Simulation summary

Sc-Ir-In compound Sc₂Ir₃In (P3̄m1, No. 164)
functional: DFT (r2SCAN)
plasma frequency: 1.72 eV
root-mean-square Fermi velocity: 5.05 ×10⁵ m/s
ρ·λ: 89.7 ×10⁻¹⁶ Ω m²
smallest intraband plasma frequency: 1.69 eV
maximum plasma energy ħω_p: 1.74 eV
ρλ product along the best axis: 88.7 ×10⁻¹⁶ Ω m²

Ag-Zn-Al compound AgZn₂Al₂ (R3̄m, No. 166)
functional: DFT (r2SCAN)
plasma frequency: 7.67 eV
root-mean-square Fermi velocity: 12.4 ×10⁵ m/s
ρ·λ: 10.9 ×10⁻¹⁶ Ω m²
smallest intraband plasma frequency: 7.47 eV
maximum plasma energy ħω_p: 8.06 eV
ρλ product along the best axis: 9.68 ×10⁻¹⁶ Ω m²